formula	symmetry	case	theory	result
CuAl2-type Ta2Ni	-	-	HSE06	density of states within about 0.4 eV of the Fermi level 0.672 states/eV per atom; highest zone-centre vibration of the computed cell 351.8 cm⁻¹
Cu2Al3	P-3m1	Nb substituting for Cu, 1 in 18	PBEsol	density of states within about 0.4 eV of the Fermi level 0.281 states/eV per atom